Calculated properties

According to PBEsol, NaLiTa2O6 (space group No. 155) has a unit cell volume (hexagonal axes) of 338.9 Å³, a number of atoms in the cell of 30 and a volume per atom of 11.30 Å³. According to r2SCAN, LBO (space group No. 5) has a volume of the conventional unit cell (36 atoms) of 338.0 Å³ and a volume per atom of 9.390 Å³.